compound  symmetry  functional  phonon cutoff frequency from r2SCAN [cm-1]  r2SCAN minimum phonon frequency ω_min over cell-doubling modes (< 0 if imaginary) [cm-1]  r2SCAN first phonon gap ω_top/ω_bottom (no gap = 1)  r2SCAN rms vibrational amplitude of Sn per Cartesian direction at 0 K [Å]  average vibrational frequency of Sn (r2SCAN) [cm-1]  average force constant of the Sn atoms from the r2SCAN meta-GGA [N/m]
SnNaCsF₆  #60  r²SCAN, harmonic  595  18  1.24  0.0387  217  584